Calculated properties

[HSE06+D3] C9H8ClNO3 in P-1, under 6 GPa pressure: longest distance from N to its first shell of neighbours = 1.370 Å, change in volume = -21.59 %